First-principles data

compound	space group	case	method	remark	result
CsRb2InBr3Cl	Pm, No. 6	+1.6% biaxial strain parallel to (001)	r2SCAN meta-GGA	-	minimum optical phonon frequency ω_min at the Γ point (imaginary modes negative) -26.04 cm-1; average high-frequency dielectric constant 2.825; directionally averaged long-wavelength refractive index 1.681
rubidium bismuth neptunium oxide Rb2BiNpO6	Fm-3m, No. 225	-	r2SCAN meta-GGA	-	electric field gradient Vzz at Rb 0.00 ×10²¹ V/m²; electric field gradient Vzz at Bi 0.00 ×10²¹ V/m²; electric field gradient Vzz at Np 0.00 ×10²¹ V/m²; electric field gradient Vzz at O 6.28 ×10²¹ V/m²; O-site field-gradient asymmetry parameter 0.00; magnitude of the O quadrupole coupling constant 3.89 MHz
barium platinum phosphide Ba2Pt5P	I4mm, No. 107	-	r2SCAN meta-GGA	-	product of resistivity and electron mean free path along the least favourable axis 244 ×10⁻¹⁶ Ω m²
calcium thulium bismuth oxide Ca2TmBiO6	R3, No. 146	-	r2SCAN shifted to the HSE06 gap	-	n(0) 1.99; high-frequency dielectric constant 3.95; refractive index at 589 nm 2.05; long-wavelength birefringence 0.032; Δn(589 nm) 0.034; Abbe number (νd) 21
CoAsS	P213	-	r2SCAN with spin–orbit coupling	The undoped crystal's own electrons and holes change the coefficient by 10 μV/K or more up to 10¹⁸ per cm³ at 900 K, and the second set's often at heavier doping and lower temperature too. Those values hang on the gap, and on giving electrons and holes the same relaxation time. r2SCAN usually makes a gap too narrow. HSE06 gives these bands a gap of 1.72 eV	undoped conductivity σ divided by scattering time τ at 600 K 0.00063 ×10¹⁸ per Ω m s; undoped conductivity σ divided by scattering time τ at 900 K 0.036 ×10¹⁸ per Ω m s
Sc4PdCu2Al	R-3m	-	r2SCAN meta-GGA	-	elastic tensor component C11 154 GPa; elastic tensor component C12 77.4 GPa; elastic tensor component C13 59.0 GPa; elastic tensor component C33 170 GPa; elastic tensor component C44 41.0 GPa; elastic tensor component C14 -13.1 GPa
La2NiIn intermetallic	P4/mmm, No. 123	-	r2SCAN meta-GGA	-	number of 5d electrons per lanthanum atom in filled states 2.3; lanthanum 5d band centre (filled states only, Fermi level at zero) -1.94 eV; number of 4f electrons per lanthanum atom in filled states 0.2; lanthanum 4f band centre (filled states only, Fermi level at zero) -1.31 eV; number of 3d electrons per nickel atom in filled states 8.9; nickel 3d band centre (filled states only, Fermi level at zero) -1.71 eV
TiZnSn	P63/mmc	-	MACE-MPA-0 (machine-learned potential)	without LO-TO splitting	highest-frequency Γ mode without LO–TO splitting 203 cm-1
amorphous Hf–Zr–Ba–O (20.1 at.% Hf, 11.9 at.% Zr, 2 at.% Ba and 66 at.% O)	-	-	r2SCAN+rVV10	a learned potential made the glass	optical dielectric constant 4.35; static dielectric constant (electronic + ionic) 21.4
NiGaV3Se8	R3m	-	r2SCAN meta-GGA	-	maximum integrated spin magnetization within an atomic sphere 1.54 Bohr magnetons
potassium zirconium fluoride K2ZrF6	C2/c, No. 15	-	revM06	-	theoretical maximum gap around the Fermi energy 10.43 eV; theoretical HOMO-LUMO gap 10.43 eV
KGeIO6	P312, No. 149	-	r2SCAN meta-GGA	-	electric field gradient Vzz at O 13.7 ×10²¹ V/m²; O-site field-gradient asymmetry parameter 0.63; magnitude of the O quadrupole coupling constant 8.48 MHz; frequency of the uppermost O NQR line 2.39 MHz
molybdenum iron silicide Mo2Fe3Si	P4_332, No. 212	-	r2SCAN meta-GGA	-	net spin moment 1.28 μB/atom
C7H3F2N	P2_1/m, No. 11	at a pressure of 6 GPa	HSE06+D3	-	a 3.400 angstrom; lattice constant b 7.245 angstrom; c lattice constant 9.605 angstrom; theoretical density 1.953 g cm⁻³; mean distance to the closest neighbouring atom 1.192 angstrom; smallest first-neighbour distance of hydrogen 1.074 angstrom
WSeS	P-3m1, No. 164	niobium atom occupying a tungsten lattice site, at the defect's most favorable μ limit	r2SCAN+rVV10 with HSE06 band edges	-	formation energy E_f of the defect with charge 0 for a Fermi level at the top of the valence band 0.34 eV; formation energy E_f of the defect with charge -1 for a Fermi level at the top of the valence band 0.43 eV
CsSmMnSe3	Cmcm	-	r2SCAN+rVV10 and HSE06	-	high-frequency dielectric constant 4.95; vibrational part of the static dielectric constant 5.11; index of refraction 2.22; birefringence Δn 0.328; R (below Eg) 0.144; electronic polarizability 25.3 Å³ per formula unit